r2SCAN+rVV10 with the gap of HSE06, with independent particles run on V3SbO10 [No. 1] finished: Im(ñ) of the film at 248 nm = 1.75, film RI at 248 nm = 2.73
r2SCAN+U with the gap of HSE06, with independent particles run on gadolinium bromotungstate (GdWO4Br) [No. 2] finished: Im(ñ) of the film at 248 nm = 0.14, film RI at 248 nm = 2.38